Simulation summary

Q: What does DFT-r2SCAN give for W2NiRh [Pmm2, #25]?
A: The unscreened plasma energy of free electrons is 5.53 eV, the least unscreened plasma energy over polarisations is 4.25 eV, the lowest plasmon is 15.13 eV, the sunlight absorbed by an opaque piece is 38 %, the daylight through a 10 nm film is 17 % and the width of hyperbolic range is 0.00 eV.

Q: What does r²SCAN+rVV10 with HSE06 band edges give for C2/m SrBi2O4(100) on R-3m RbNdS2(10-14) (remark: 4f levels left out)?
A: The valence offset (film less substrate) is -0.376 eV and the conduction offset (film less substrate) is 0.0823 eV.

Q: What does r²SCAN with HSE06 band edges give for the O_As defect in chalcopyrite zinc germanium arsenide (in the growth environment that most promotes this defect)?
A: The formation energy with Fermi level at valence band top (charge 0) is 1.89 eV and the formation energy with Fermi level at valence band top (charge -1) is 2.34 eV.

Q: What does r²SCAN+U give for CsWH2F8 [P-1, #2]?
A: The magnetisation is 0.058 T.

Task: estimate the DFT-r2SCAN result for the (0001) surface of Nb4V2Mo3 [P-3m1] (16.3 Å film).
Answer: surface energy 3.01 J/m²

Task: estimate the DFT-HSE06 result for Sn2PoS6 [P-31m].
Answer: theoretical least direct gap 2.48 eV, theoretical band gap with spin-orbit coupling 1.50 eV and theoretical least direct gap with spin-orbit coupling 1.63 eV

Q: What does DFT-PBEsol give for K2HSCl [P21/m, #11]?
A: The lowest optical phonon at the zone centre (negative if imaginary) is 50.68 cm⁻¹, the mean electronic relative permittivity is 2.643 and the long-wavelength refractive index (mean over directions) is 1.626.

Task: estimate the r²SCAN+rVV10 result for C11H8FNO [P-1].
Answer: field gradient Vzz (O) -15.9 ×10²¹ V/m², field gradient's asymmetry (O) 0.11, quadrupole coupling size (O) 9.81 MHz, highest NQR line (O) 2.94 MHz, field gradient Vzz (N) -3.99 ×10²¹ V/m² and field gradient's asymmetry (N) 0.53

Q: What does r²SCAN+U give for columbite-type NiV2O6 [Pbcn] (remark: the magnetic order is undecided)?
A: The largest atomic moment is 1.67 μB, the magnetisation is 0.26 T and the lead of parallel spins over the best other order is 0.0 meV per magnetic atom.

Q: What does vdW-DF2 give for iridium triarsenide [Im-3, #204]?
A: The elastic constant C33 is 193 GPa, the elastic constant C44 is 64.9 GPa and the elastic constant C66 is 64.9 GPa.

Task: estimate the TM result for V2Sn2S7Se [P3m1, #156] (with the lattice vectors of Nb2Sn2S7Se).
Answer: largest spin moment on one atom 1.205 μB

Task: estimate the PBEsol+DMFT at 600 K with a fixed double counting result for LuNi2Ge3 [I4/mmm, #139] (double counting: fixed, bands: pbesol, kelvin: 600).
Answer: magnetic ions' share of the states at the poorer edge of the gap by DMFT, taken as 0 if there is no gap or a wide band sets it 0.00 %

Q: What does r²SCAN+rVV10 give for AgHg3Cl8 [P-1, #2]?
A: The Neel temperature is 25 K, the mean field temperature is 59 K, the Curie Weiss temperature is -59 K, the magnon bandwidth is 31 meV and the fastest magnon speed is 25 km/s.

Task: estimate the PBEsol, with independent particles result for YGaAl [P63/mmc, #194] (gap: HSE06, wavelength: 365, period: 100, width: 30, height: 150).
Answer: film's refractive index n at 365 nm 2.81 and film's extinction coefficient k at 365 nm 3.07

Q: What does r²SCAN+rVV10 give for Ca3LaTe4 [I4/mmm, #139]?
A: The field gradient Vzz (La) is 1.82 ×10²¹ V/m², the field gradient's asymmetry (La) is 0.00, the quadrupole coupling size (La) is 9.08 MHz and the highest NQR line (La) is 1.95 MHz.

Q: What does DFT-r2SCAN give for the Ca2Zr3C2O3(0001) surface [R-3m, #166]?
A: The surface energy is 1.45 J/m².

Task: estimate the DFT-r2SCAN result for MoCrNiRu [Pmmm].
Answer: plasma frequency 4.77 eV, rms Fermi velocity 4.28 ×10⁵ m/s, resistivity times mean free path 10.2 ×10⁻¹⁶ Ω m², lowest plasma frequency 3.74 eV, highest plasma frequency 5.60 eV and resistivity times mean free path along best axis 8.07 ×10⁻¹⁶ Ω m²

Task: estimate the DFT-r2SCAN result for zinc-blende AlP [F-43m] (-1.5% biaxial strain in the (111) plane).
Answer: energy relative to the unstrained cell 5.974 meV/atom and mean in-plane stress, positive in tension -3.164 GPa

Task: estimate the GFN1-xTB (tight binding) result for Pb2Te3 [C2/c] (remark: doubtful: it relaxed to a cell whose proportions differ from the given one's by over 8%; without LO-TO splitting).
Answer: top optical phonon 196 cm⁻¹

Task: estimate the DFT-r2SCAN result for La5Ir2 [C2/c, #15].
Answer: net spin moment (with spin-orbit coupling) 0.37 μB per formula unit

Task: estimate the r²SCAN with HSE06 band edges result for K on Ba's site in BaSiO3 [P212121] (in the growth that favours it most) (remark: further charges may be stable).
Answer: formation energy with Fermi level in mid gap -0.28 eV

Task: estimate the DFT-r2SCAN result for MgPt3(SO4)6 [R3].
Answer: theoretical band gap 1.09 eV

Task: estimate the r²SCAN+U result for RbNpO3 [Pm-3m, #221].
Answer: energy above hull 59 meV/atom and density 7.67 g/cm³

Task: estimate the r²SCANh result for BaIr2O5 [Imma, #74].
Answer: theoretical band gap 0.00 eV